Computed values

CoNiSi (P4/nmm, tetragonal); PBEsol; calculated band-gap energy: 0.0 eV
LaTlNa<sub>2</sub>F<sub>8</sub> (Pmmm, orthorhombic); HSE06; calculated band-gap energy: 5.0 eV
cubic TiPbO<sub>3</sub>; HSE06; calculated band-gap energy: 2.5 eV
ScAlO3 (R-3); r2SCAN; calculated band-gap energy: 5.0 eV
CrLiO<sub>3</sub>F (C2/m, monoclinic); r2SCAN; calculated band-gap energy: 3.0 eV
In<sub>3</sub>Ti<sub>4</sub>Hf (P4/mmm, tetragonal); r2SCAN; calculated band-gap energy: 0.0 eV
InP (Pm-3m, cubic); GW (G₀W₀@PBEsol); calculated band-gap energy: 0.0 eV [lab value: InP (cubic (-43m), F-43m): band gap = 1.35 eV]